Computed values

| compound | space group | method | remark | result |
|---|---|---|---|---|
| ZrAl3-type Pd3In | No. 139 | DFT-r2SCAN | - | isochoric heat capacity (50 K) 38.4 J/(mol K); isochoric heat capacity (100 K) 74.4 J/(mol K); isochoric heat capacity (200 K) 92.4 J/(mol K); isochoric heat capacity (298 K) 96.4 J/(mol K); isochoric heat capacity (600 K) 98.8 J/(mol K); isochoric heat capacity (1000 K) 99.6 J/(mol K) |
| Mg2CuAl | No. 194 | DFT-r2SCAN | - | energy above hull 77 meV/atom; cohesive energy 2.81 eV/atom; states at Fermi level 0.27 per eV per atom; unenhanced Sommerfeld coefficient 2.52 mJ/(mol K²); density 3.33 g/cm³ |
| IrPt3Si4 | Pm | DFT-r2SCAN | - | energy above hull 0.0 meV/atom; cohesive energy 6.09 eV/atom; states at Fermi level 0.22 per eV per atom; unenhanced Sommerfeld coefficient 4.08 mJ/(mol K²); density 12.48 g/cm³; formation energy with spin-orbit coupling -0.715 eV/atom |
| Co6Ni8Pt | No. 148 | DFT-r2SCAN | - | energy above hull 46 meV/atom; cohesive energy 4.75 eV/atom; states at Fermi level 1.02 per eV per atom; unenhanced Sommerfeld coefficient 36.0 mJ/(mol K²); density 10.25 g/cm³; formation energy with spin-orbit coupling 0.002 eV/atom |
| Co4CuAl5 | No. 123 | DFT-r2SCAN | - | energy above hull 5 meV/atom; cohesive energy 4.55 eV/atom; states at Fermi level 0.24 per eV per atom; unenhanced Sommerfeld coefficient 5.7 mJ/(mol K²); density 6.17 g/cm³ |
| YMg2Ag2Sn2 | No. 166 | DFT-r2SCAN | - | energy above hull 44 meV/atom; cohesive energy 3.19 eV/atom; states at Fermi level 0.27 per eV per atom; unenhanced Sommerfeld coefficient 4.41 mJ/(mol K²); density 6.37 g/cm³; formation energy with spin-orbit coupling -0.361 eV/atom |
| Fe0.64Zr0.17Si0.19 metallic glass | - | DFT-r2SCAN | a learned potential made the glass | vibrational entropy at 300 K 3.46 k_B per atom; zero-point energy 38.8 meV/atom |
| InAlO3 | No. 148 | DFT-r2SCAN | - | isochoric heat capacity (50 K) 8.5 J/(mol K); isochoric heat capacity (100 K) 28.0 J/(mol K); isochoric heat capacity (200 K) 67.0 J/(mol K); isochoric heat capacity (298 K) 90.0 J/(mol K); isochoric heat capacity (600 K) 114.0 J/(mol K); isochoric heat capacity (1000 K) 120.5 J/(mol K) |
| Mg5IrPd4 | No. 123 | DFT-r2SCAN | - | energy above hull 8 meV/atom; cohesive energy 3.86 eV/atom; states at Fermi level 0.27 per eV per atom; unenhanced Sommerfeld coefficient 6.5 mJ/(mol K²); density 7.94 g/cm³; formation energy with spin-orbit coupling -0.644 eV/atom |
| Li2CuZnF8 | No. 65 | DFT-r2SCAN | - | energy above hull 29 meV/atom; cohesive energy 3.56 eV/atom; states at Fermi level 0.22 per eV per atom; unenhanced Sommerfeld coefficient 6.2 mJ/(mol K²); density 3.94 g/cm³ |
| Ag4Zn3 | No. 139 | r2SCAN, harmonic, at constant volume | - | harmonic heat capacity at 298 K by r2SCAN 170.1 J/(mol K) |
| CaNi2AlSi | No. 119 | PBEsol+DMFT | - | electronic heat capacity coefficient γ 7.315 mJ/(mol K²) |